First-principles data

[isotropic Eliashberg theory in r2SCAN] YSc4O (space group Cmcm): r2SCAN superconducting transition temperature from isotropic Eliashberg theory including any spin-orbit correction = 0.6 K
[Eliashberg theory (on r2SCAN's linear response, with PBEsol's spin-orbit correction)] La3Sb2S (space group P-3m1), spin-orbit: if heavy: r2SCAN superconducting transition temperature from isotropic Eliashberg theory including any spin-orbit correction = 0.0 K, anisotropic Migdal–Eliashberg critical temperature T_c (r²SCAN, SOC-corrected where applicable) = 0.0 K, electron-phonon mass enhancement parameter λ at the r2SCAN level, after any spin-orbit coupling correction = 0.29, r2SCAN logarithmically averaged phonon energy ħω_log, with the spin-orbit coupling correction if any = 13.6 meV, Sommerfeld coefficient γ (r2SCAN, SOC-corrected where applicable) = 6.63 mJ/(mol K²), λ × mean-squared phonon energy = 69 meV²
[isotropic Eliashberg theory in r2SCAN] Nd2MgO3 (space group Immm), spin-orbit: if heavy: r2SCAN superconducting transition temperature from isotropic Eliashberg theory including any spin-orbit correction = 0.0 K